DFT results

We ran HSE06 hybrid DFT on monoclinic TlNaRb₂I₄ (space group P2/m) and found that its lowest ω_opt(Γ) (< 0 if imaginary) is 24.85 1/cm.
When PrRhBr (space group P-3m1) is calculated with r²SCAN+D4 (remark: 4f moments left out), the net spin moment is 0.00 μ_B/atom.
We ran r2SCAN meta-GGA on tetragonal MgThGd₂ (space group P4/mmm) and found that its unscreened plasma frequency is 3.04 eV, its v_F,rms is 3.98 ×10⁵ m/s, its ρ_0λ product is 22.6 ×10⁻¹⁶ Ω m², its minimum unscreened plasma frequency is 2.41 eV, its maximum Drude plasma frequency is 3.31 eV and its ρ × λ (best axis) is 19.4 ×10⁻¹⁶ Ω m².
We ran r²SCAN+rVV10 and r²SCAN on hexagonal In₂TeSe (space group P6̄m2) and found that its position of the strongest infrared absorption band is 168 1/cm, its highest infrared intensity among the vibrational modes is 249 km/mol, its total integrated IR intensity is 471 km/mol and its highest polar LO phonon frequency is 191 1/cm.
We ran r²SCAN+rVV10 on the TaNi₂(001) [I4/mmm]/Co(0001) [P6₃/mmc] interface and found that its interfacial work of separation is 4.17 J/m2, its shortest interatomic distance across the interface is 2.30 angstrom and its contact potential is 0.122 eV.
We ran r²SCAN+rVV10 on monoclinic C₁₀H₁₀Cl₂N₂O₄ (space group P2₁/c) and found that its atomic volume is 9.3 Å3/atom.
When tetragonal VZnMg₆O₈ (space group P4/mmm) is calculated with HSE06 hybrid DFT, the calculated band gap is 2.26 eV.
We ran r²SCAN+rVV10 on triclinic Sn₂ZnBaF₈ (space group P1̄) and found that its electron effective mass along a direction 14° from [11̄1̄] is 0.80 m0, its electron effective mass along a direction 10° from [110] is 0.90 m0 and its electron effective mass along a direction 10° from [11̄1] is 1.4 m0.
We ran HSE06 hybrid DFT on a slab model of the (001) surface of In₂PdSc (ca. 11 Å thick, in the ordered crystal's own setting, outermost In sites occupied by Sn) and found that its E_vac − E_F is 4.52 eV.
When MnCo2CuN (space group P4/mmm) is calculated with r²SCAN+SOC, the m_L(Cu) with spins along the c direction is 0.009 Bohr magnetons, the m_L(N) with spins along the c direction is 0.003 Bohr magnetons and the Co orbital magnetic moment (spin quantization axis along a) is 0.070 Bohr magnetons.
We ran GAM on trigonal Al₆Cu₃Ru (space group P3m1) ([11̄00], [0001] shear strain component = +1.2%) and found that its near-Fermi-level density of states (DOS, window half-width ≈ 0.2 eV) is 0.217 states/eV per atom, its total energy per atom referenced to zero strain is 0.507 meV/atom and its shear stress is 0.878 GPa.
When BaZnTe2O7 (space group Ama2) is calculated with r2SCAN meta-GGA (remark: signs depend on the cell's orientation), the d33 (SHG) is 6.88 pm/V, the d31 (SHG) is -1.84 pm/V and the d32 (SHG) is -1.19 pm/V.
We ran DD-r²SCANH with spin-orbit coupling on trigonal CdLaPSe (space group P3m1) and found that its calculated band gap is 2.29 eV.
When orthorhombic MgBi₂Te₄ (space group Cmc2₁) is calculated with r²SCAN+rVV10, the density ρ is 6.77 g/cm^3, the E_compound − E_competing phases is 30 meV/atom and the cohesive energy (E_coh) is 2.87 eV atom⁻¹.
When L12-ordered PtFe₃ (ε = +4.5% along [110], all other strain components zero) is calculated with DFT (PBEsol), the average Fermi velocity is 3.123 10⁵ m/s, the spin polarization near E_F is -62.73 %, the largest atomic spin magnetic moment is 2.796 Bohr magnetons, the total energy per atom referenced to zero strain is 17.61 meV/atom and the σ (uniaxial, tension positive) is 10.04 GPa. Experiment gives unstrained PtFe3 (ordered fcc, Pm-3m) an ordered moment of 2.7 μB (for Fe).
When rhombohedral NbScP₂ (space group R3̄m) is calculated with MACE-MPA-0 (machine-learned potential), the lowest ω_opt(Γ) (< 0 if imaginary) is 123.2 1/cm.
When trigonal LiPF (space group P3̄m1) is calculated with r²SCAN+rVV10, the first-neighbor distance r(Li–F) is 1.87 angstrom and the shortest P–P bond length is 2.23 angstrom.
When monoclinic Co₂ScYMg₃ (space group C2/m) is calculated with optB88-vdW (remark: doubtful: it includes the strain energy of another functional's geometry), the mixing energy relative to Mg₃Y₂Co₂ and Mg₃Sc₂Co₂ in the Cmmm structure is 14.36 meV/atom.
We ran rVV10 on trigonal Tc₂CaO₈ (space group P3̄m1) and found that its lowest ω_opt(Γ) (< 0 if imaginary) is 62.17 1/cm.
When SrY5Mg6 (space group Immm) is calculated with r2SCAN meta-GGA, the unscreened plasma frequency is 2.99 eV, the v_F,rms is 3.44 ×10⁵ m/s, the ρ_0λ product is 20.3 ×10⁻¹⁶ Ω m², the minimum unscreened plasma frequency is 2.85 eV, the maximum Drude plasma frequency is 3.15 eV and the ρ × λ (best axis) is 18.5 ×10⁻¹⁶ Ω m².
When rhombohedral Mn₃PSe₈ (space group R3̄m) (temperature: 300 K) is calculated with r²SCAN+rVV10, the median group velocity v_g of the heat carriers in the direction of maximum thermal conductivity is 2.1 km s⁻¹ and the median heat-carrier lifetime in the most thermally conductive direction is 25 ps.
When rhombohedral InHf₂B (space group R3̄m) is calculated with r2SCAN meta-GGA, the λ at the reflectance dip is 600 nm and the dip reflectance is 46 %.
When monoclinic SnAg₃P₇ (space group P2₁/m) is calculated with r2SCAN meta-GGA, the ratio of bulk modulus to shear modulus is 1.93, the longitudinal sound velocity v_L is 4.98 km s⁻¹, the transverse acoustic velocity is 2.76 km s⁻¹, the Debye-averaged speed of sound is 3.07 km s⁻¹, the Debye characteristic temperature is 337 K and the minimum phonon thermal conductivity is 0.79 W/(m K).
When tetragonal ZnHgMg₂Se₄ (space group I4̄2m) is calculated with DFT (PBEsol), the lowest ω_opt(Γ) (< 0 if imaginary) is 39.48 1/cm.